Simulation summary

formula, symmetry, method, result
F-43m NbFeSb(110) on C2/c LiTa3O8(110), -, r2SCAN+rVV10, W_sep 0.87 J/m2; shortest film–substrate distance 1.86 Å; interface dipole potential -1.35 eV
B2 IrY, -, r²SCAN, modulus of elasticity in shear 46 GPa; modulus of elasticity 124 GPa
AlLiMgSe3, Cm, r²SCAN, computed E_g 2.7 eV
CdNa2S4Si, I-42m, HSE06, atomic volume 21 Å³ per atom